Calculated properties

tetragonal LaHgBiO (space group P4/nmm); DFT (PBEsol); unit cell volume (Z = 2): 186.5 Å³
trigonal Rb3MgTiBr9 (space group P-31m); DFT (r2SCAN); unit cell volume: 912.0 Å³; number of atoms in the cell: 28
monoclinic LuAP (space group Cm); MACE-MPA-0+D3(BJ) (machine-learned potential); unit-cell volume: 219.8 Å³; number of formula units Z: 4
orthorhombic InAlGaN3 (space group Pmn2_1); hybrid DFT (HSE06); cell volume (12 atoms): 146.8 Å³; volume per atom: 12.24 Å³
rhombohedral barium hexafluorosilicate (space group R-3m); r2SCAN+U; unit cell volume (hexagonal axes, 24 atoms): 313.4 Å³; volume per atom: 13.06 Å³
triclinic LiZr5Te10 (space group P-1); r2SCAN+rVV10; volume of the unit cell (16 atoms): 474.4 Å³; volume per atom: 29.65 Å³
SnSi3O8 (space group Cmmm); DFT (r2SCAN); unit cell volume: 211.6 Å³; number of formula units Z: 2
ScCuOTe (space group Pmm2); SevenNet-0 (machine-learned potential) (remark: doubtful: it relaxed to a cell whose proportions differ from the given one's by over 8%); volume of the unit cell (Z = 1): 74.71 Å³; volume per atom: 18.68 Å³
orthorhombic VPd (space group Pmma); DFT (LDA); unit cell volume: 53.17 Å³; number of atoms in the cell: 4
orthorhombic barium iodide (space group Pnma); PET-OMAD-S (machine-learned potential); volume of the conventional unit cell: 486.4 Å³; number of atoms in the cell: 12; volume per atom: 40.54 Å³
orthorhombic HgGeS (space group Pmmn); r2SCAN+rVV10; cell volume: 142.6 Å³; number of formula units Z: 2; volume per atom: 23.76 Å³
monoclinic ruthenium aluminide (space group P2/m); DFT (r2SCAN); conventional cell volume (6 atoms): 82.41 Å³
Hf2Ti2N3 (space group Imm2); DFT (r2SCAN); unit cell volume (14 atoms): 169.5 Å³
rhombohedral MoBe4C3 (space group R-3m); DFT (r2SCAN); unit cell volume (hexagonal axes): 183.4 Å³; number of formula units Z: 3
trigonal Nb4CP3 (space group P3m1); DFT (r2SCAN); cell volume: 238.5 Å³; number of atoms in the cell: 16
monoclinic AgAu2Sc6Ga3O15 (space group Cm); DFT (r2SCAN); unit cell volume: 662.6 Å³; number of atoms in the cell: 54